Computed values

When the Ba2CoN2 (010) surface in C2/m (thickness t = 5.6 Å) is calculated with PBEsol+DMFT, the coefficient of the T-linear term in the electronic heat capacity is 55.20 mJ/(mol K²).
Measurements on Co (P63/mmc) find a Sommerfeld coefficient of 4.73 mJ/(mol K²) (low-temperature specific heat). When ε-cobalt metal (Co) in P4132 is calculated with PBEsol+DMFT, the coefficient of the T-linear term in the electronic heat capacity is 16.59 mJ/(mol K²).
We ran PBEsol+DMFT on the BaRuIrAs2 (100) surface in I-4m2 (thickness t = 6.1 Å) and found that its coefficient of the T-linear term in the electronic heat capacity is 5.280 mJ/(mol K²).
We ran PBEsol+DMFT on V8CrW3 in C2/m and found that its coefficient of the T-linear term in the electronic heat capacity is 38.54 mJ/(mol K²).
We ran PBEsol+DMFT on the (001) surface of Ti2NbGe6 in C222 (6.7 Å film) and found that its coefficient of the T-linear term in the electronic heat capacity is 21.474 mJ/(mol K²).
When a slab model of the (100) surface of ZrVSb (thickness t ≈ 8 Å (ordered-cell indices)) is calculated with PBEsol+DMFT, the coefficient of the T-linear term in the electronic heat capacity is 6.048 mJ/(mol K²).
We ran PBEsol+DMFT on Rh2In3 in P-3m1 (uniaxially strained by -0.8% along [0001]) and found that its coefficient of the T-linear term in the electronic heat capacity is 8.170 mJ/(mol K²).
We ran PBEsol+DMFT on Sc2IrCoGa4 in Amm2 and found that its coefficient of the T-linear term in the electronic heat capacity is 14.392 mJ/(mol K²).
We ran PBEsol+DMFT on Co4PtRh3 in R3m (under an applied pressure of 10 GPa) and found that its coefficient of the T-linear term in the electronic heat capacity is 86.08 mJ/(mol K²).
We ran PBEsol+DMFT on Mo3ZrSe8 in P-3m1 and found that its coefficient of the T-linear term in the electronic heat capacity is 12.95 mJ/(mol K²).
We ran PBEsol+DMFT on the PtNi2Cu3 (11-20) surface in P3m1 (thickness t = 3.9 Å) and found that its coefficient of the T-linear term in the electronic heat capacity is 50.928 mJ/(mol K²).
When the (11-20) surface of In2AuCoSb2 in R-3m (4.4 Å film) is calculated with PBEsol+DMFT, the coefficient of the T-linear term in the electronic heat capacity is 9.360 mJ/(mol K²).
We ran PBEsol+DMFT on WTiO4 in Imm2 and found that its coefficient of the T-linear term in the electronic heat capacity is 4.770 mJ/(mol K²).
We ran PBEsol+DMFT on RhGaO4 in I41md and found that its coefficient of the T-linear term in the electronic heat capacity is 7.908 mJ/(mol K²).
We ran PBEsol+DMFT on TiPdSi in Pnma and found that its coefficient of the T-linear term in the electronic heat capacity is 0.984 mJ/(mol K²).
When MgZrCo2Ni2 in Imm2 ((1,1) superlattice) is calculated with PBEsol+DMFT, the coefficient of the T-linear term in the electronic heat capacity is 30.084 mJ/(mol K²).